First-principles data

Q: What does r2SCAN give for GdYO2 (R-3m, #166)?
A: The mean net atomic charge of Gd from Bader analysis is 0.78 e, the mean net atomic charge of Y from Bader analysis is 2.19 e and the mean net atomic charge of O from Bader analysis is -1.49 e.

Q: What does PBEsol give for ZrVNi2Ge4 (P4mm)?
A: The V/N is 15 Å^3/atom.

Q: What does r2SCAN give for LaNi4Ga6 (P-6m2, #187)?
A: The V/N is 15 Å^3/atom.

Task: estimate the r2SCAN with HSE06 band edges result for the VIr3/CdZnTe2(110) contact (remark: this method failed its lab check).
Answer: n-SBH 0.52 eV and p-SBH 0.96 eV

Q: What does r2SCAN give for Ta3W (Cmcm, #63)?
A: The σ_abs/V for a small spherical nanoparticle in water at λ = 400–700 nm is 15 μm²/μm³ and the σ_abs/V for a small spherical nanoparticle in water at λ = 700–1350 nm is 5.7 μm²/μm³.

Task: estimate the r2SCAN result for Rb3NpF6 (C2, #5).
Answer: total magnetic moment per atom 0.4 μ_B/atom

Task: estimate the r2SCAN result for La2Ir3PtSi4 (P-4m2, #115).
Answer: imaginary part of the interband dielectric function at 0.5 eV 45, imaginary part of the interband dielectric function at 0.75 eV 40, imaginary part of the interband dielectric function at 1 eV 36, imaginary part of the interband dielectric function at 1.25 eV 31, imaginary part of the interband dielectric function at 1.5 eV 27 and imaginary part of the interband dielectric function at 2 eV 12

Task: estimate the LDA result for thiogallate-type CdAl2Se4 (remark: doubtful: it includes the strain energy of another functional's geometry).
Answer: ΔH_f -0.8 eV atom⁻¹

Q: What does r2SCAN give for LaPd4As2 (Cmmm, #65)?
A: The magnitude of the As quadrupole coupling constant is 120 MHz and the max. NQR freq. (As) is 60.2 MHz.

Q: What does r2SCAN+rVV10 give for Ta2S (P4/nmm, #129)?
A: The bulk elastic modulus is 105 GPa.

Task: estimate the r2SCAN with spin–orbit coupling result for negative charge carriers (e⁻) in InS (P-6m2, #187).
Answer: maximum power factor per unit relaxation time (PF/τ) at 300 K 1.7 ×10¹⁰ W/(m K² s)

Q: What does r2SCAN give for BaAu3Si2 (C2/m, #12)?
A: The 11 component of the elastic stiffness tensor in Voigt notation is 95.8 GPa, the 12 component of the elastic stiffness tensor in Voigt notation is 37.6 GPa, the 13 component of the elastic stiffness tensor in Voigt notation is 64.3 GPa, the 22 component of the elastic stiffness tensor in Voigt notation is 140 GPa, the 23 component of the elastic stiffness tensor in Voigt notation is 77.4 GPa and the 33 component of the elastic stiffness tensor in Voigt notation is 159 GPa.